First-principles data

LaY2NC2 (space group P-3m1, no. 164) | LDA | cell volume 96.86 Å³ | number of atoms in the cell 6
NaAgPdCl4 (space group Pcca, no. 54) | r²SCAN+rVV10 | cell volume (28 atoms) 647.9 Å³ | volume per atom 23.14 Å³
BiSb3Te4Br4 (space group Cm, no. 8) | MACE-MPA-0+D3(BJ) (machine-learned potential) | cell volume (24 atoms) 821.5 Å³
half-Heusler ScPtSb (space group F-43m) | HSE06 | cell volume 254.4 Å³ | number of atoms in the cell 12
Sn4S5Te3 (space group R3m, no. 160) | r2SCAN | cell volume (hexagonal axes) 1003 Å³ | number of formula units Z 3
TaAlPt4 (space group F-43m, no. 216) | PBEsol | cell volume (24 atoms) 389.7 Å³
Sr2HgPBi (space group P2_1/m, no. 11) | HISS | cell volume (10 atoms) 330.5 Å³ | volume per atom 33.05 Å³
Be2Pb2P3Sb (space group C2, no. 5) | r2SCAN | cell volume 364.7 Å³ | number of atoms in the cell 16 | volume per atom 22.79 Å³
Mo2In3Sb (space group Fmm2, no. 42) | HISS | cell volume 503.8 Å³ | number of atoms in the cell 24
WSnSe4 (space group P3m1, no. 156) | rVV10 | cell volume (6 atoms) 147.2 Å³
rutile ZnF2 | PET-OMat-S (machine-learned potential) | cell volume 73.37 Å³ | number of formula units Z 2 | volume per atom 12.23 Å³
UFeGa (space group P-62m, no. 189) | r2SCAN | cell volume (Z = 3) 154.8 Å³ | volume per atom 17.20 Å³
ThSF2 (space group Cmcm) | r2SCAN | cell volume (Z = 4) 265.9 Å³
Ge4TeSe3 (space group R3m, no. 160) | PET-OMAD-S (machine-learned potential) | cell volume (hexagonal axes, 24 atoms) 564.1 Å³
elpasolite Cs2NaLaCl6 (space group Fm-3m) | r²SCAN+rVV10 | cell volume 1289 Å³ | number of formula units Z 4
CrVO2(OH)2 (space group Pmn2_1, no. 31) | r²SCAN+rVV10 | cell volume (Z = 2) 133.0 Å³
Li2AuGa (space group F-43m, no. 216) | optB88-vdW | cell volume (Z = 4) 244.0 Å³ | volume per atom 15.25 Å³
RuAg2 (space group Fm-3m, no. 225) | PBEsol | cell volume (Z = 4) 227.6 Å³ | volume per atom 18.97 Å³
BaPdSi (space group P213) | MS2 | cell volume 297.5 Å³ | number of formula units Z 4
BaCa2Si6 (space group R-3, no. 148) | PBEsol | cell volume (hexagonal axes, 27 atoms) 601.3 Å³
NbFeSb (space group F-43m, no. 216) | LDA | cell volume 202.0 Å³ | number of formula units Z 4 | volume per atom 16.84 Å³
Ta4AsSe (space group P4mm) | r²SCAN+rVV10 | cell volume (Z = 1) 109.3 Å³
Zr3NbN2 (space group Amm2) | r2SCAN | cell volume 185.2 Å³ | number of atoms in the cell 12
Sr4BiBr5 (space group C2/m, no. 12) | r2SCAN | cell volume 783.2 Å³ | number of formula units Z 2
BiTiO3 (space group R-3c, no. 167) | r2SCAN | cell volume (hexagonal axes) 361.5 Å³ | number of formula units Z 6 | volume per atom 12.05 Å³
NbTiRuC (space group P-6m2, no. 187) | PET-OMAD-S (machine-learned potential) | cell volume 103.4 Å³ | number of atoms in the cell 8
ZnSe | r²SCAN+D3(BJ) | cell volume (8 atoms) 177.8 Å³
Lu5In2Te8 (space group P2/m, no. 10) | r²SCAN+rVV10 | cell volume (15 atoms) 469.3 Å³ | volume per atom 31.29 Å³
BaHfN2 (space group P4/nmm, no. 129) | SCAN | cell volume 142.8 Å³ | number of formula units Z 2
Mg3Hg2S3Te2 (space group I-4m2, no. 119) | r2SCAN | cell volume 553.3 Å³ | number of formula units Z 2 | volume per atom 27.67 Å³
BeNiAlN2 (space group R3m, no. 160) | PBE | cell volume (hexagonal axes, 15 atoms) 148.5 Å³ | volume per atom 9.900 Å³
PbMgZrF8 (space group C2/c, no. 15) | r2SCAN | cell volume (44 atoms) 517.9 Å³